r2SCAN+rVV10 run on ZrRu(110)/cubic GaN(110) (remark: this method failed a lab check: work of separation) finished: work of separation = 3.63 J/m^2
isotropic Eliashberg theory in PBEsol run on Ta2Te (space group P4/nmm) finished: isotropic Eliashberg Tc = 6.2 K
TPSS run on TaFe₄Hg (space group F4̄3m, #216) finished: calculated Eg = 0.00 eV
r2SCAN+rVV10 run on TiO₂(101) [I4₁/amd]/Gd₃NbO₇(100), fit 2 finished: work of separation = 1.59 J/m^2, shortest interatomic distance across the interface = 1.78 Å, interface dipole potential = 2.60 eV
r2SCAN+rVV10 run on La2AgAlTe5 (space group Cmc21) finished: number of electrons in occupied 5s states per Te atom = 1.7, occupied Te 5s band center relative to the valence band maximum = -10.82 eV, number of electrons in occupied 5p states per Te atom = 4.5, occupied Te 5p band center relative to the valence band maximum = -2.36 eV
r2SCAN meta-GGA run on ZrRhSn (space group P6̄2m, #189) finished: Vzz(Zr) = -2.95 ×10²¹ V/m², ηQ(Zr) = 0.86, magnitude of CQ(Zr) = 12.6 MHz, max. NQR freq. (Zr) = 3.40 MHz, Vzz(Sn) = -4.87 ×10²¹ V/m², ηQ(Sn) = 0.36
r2SCAN meta-GGA run on Ba₂UN₃ (space group Cmme, #67) finished: E_hull = 37 meV per atom, cohesive energy = 5.16 eV atom⁻¹, density = 7.21 g/cm3, formation energy E_f calculated with spin–orbit coupling (SOC) = -1.204 eV atom⁻¹
r2SCAN+rVV10 with HSE06 band edges run on I-42d ZnGeAs2(110) on F-43m GaP(110) (remark: not checked against measurements) finished: barrier height for holes going from the film to the substrate = 0.61 eV, barrier height for electrons going from the substrate to the film = -0.58 eV
r2SCAN meta-GGA run on NiPd₄Cu (space group P4/mmm, #123) finished: interband contribution to ε2 at 0.5 eV = 92, interband contribution to ε2 at 0.75 eV = 63, interband contribution to ε2 at 1 eV = 41, interband contribution to ε2 at 1.25 eV = 30, interband contribution to ε2 at 1.5 eV = 25, interband contribution to ε2 at 2 eV = 17
r2SCAN+rVV10 run on I-42d AgGaSe2(110) on I-42d CdSiAs2(110), fit 3 (remark: this method missed its lab check) finished: barrier height for holes going from the film to the substrate = -0.33 eV, barrier height for electrons going from the substrate to the film = -0.63 eV
r2SCAN meta-GGA run on AgGa (space group Pnma, #62) finished: heat of formation = 0.02 eV atom⁻¹
r2SCAN+rVV10 run on a-Hf₃₃.₈Si₄.₆O₃₀.₈N₃₀.₈ (remark: a learned potential made the glass; this method failed its lab check; its conductivities tend to be low) finished: Allen–Feldman thermal conductivity κAF at T = 100 K = 0.386 W/mK, Allen–Feldman thermal conductivity κAF at T = 150 K = 0.525 W/mK, Allen–Feldman thermal conductivity κAF at T = 200 K = 0.636 W/mK, Allen–Feldman thermal conductivity κAF at T = 250 K = 0.720 W/mK, Allen–Feldman thermal conductivity κAF at T = 400 K = 0.861 W/mK, Allen–Feldman thermal conductivity κAF at T = 500 K = 0.906 W/mK
r2SCAN+rVV10 run on NiPSe3 (space group C2/m) finished: exfoliation energy normalised by in-plane area = 17.8 meV Å⁻², E_exfoliation = 58 meV per atom, single-layer ionisation potential = 5.78 eV, electron affinity of an isolated layer = 4.36 eV
DFT (PBEsol) run on Zn₃SSe₂ (space group Imm2, #44) finished: lowest q = 0 optical phonon frequency ν_opt (minus sign if imaginary) = 67.63 1/cm, mean κ_lat (T = 300 K) = 17.18 W/mK, average κL at 300 K (isotopically pure) = 17.95 W/mK
MACE-MPA-0 (machine-learned potential) run on Fe₃Cu₄ (space group R3, #146) finished: lowest q = 0 optical phonon frequency ν_opt (minus sign if imaginary) = 120.2 1/cm
r2SCAN meta-GGA run on Ca₂(BO₃)(OH)·H₂O (space group P1, #1) finished: electron effective mass along an axis tilted 9 degrees from [101̄] = 0.47 m_e, electron effective mass along an axis tilted 7 degrees from [111] = 0.57 m_e, electron effective mass along an axis tilted 26 degrees from [11̄0] = 0.62 m_e